r²SCAN gives Sr₂Y₂Si₂O [I4/mmm] a position of the reflectivity dip of 590 nm and a reflectivity at the bottom of the spectral dip of 33 %.

r²SCAN gives Y₄Ni₄Al [C2/m] a reflectance at a wavelength of 450 nm of 54 %, a reflectance at a wavelength of 550 nm of 56 %, a reflectance at a wavelength of 633 nm of 57 % and a reflectance at a wavelength of 650 nm of 57 %.

r2SCAN+rVV10 predicts that Ru(0001) on an In₂O₃(0001) (corundum type) substrate (remark: this method failed a lab check: a work of adhesion's change between two substrates) has a work of separation of 1.43 J/m², an adhesion energy Wad (capped at twice the metal's surface energy) of 1.43 J/m² and a Young's contact angle of 124 deg.

r²SCAN gives ScInN₂ [R3̄m] an a of 3.265 Å, a lattice constant c of 15.69 Å, a D_calc of 6.457 g/cc, a mean distance to the closest neighbouring atom of 2.278 Å, a shortest In nearest-neighbour distance of 2.328 Å and a d_max from In to its first coordination shell of 2.328 Å.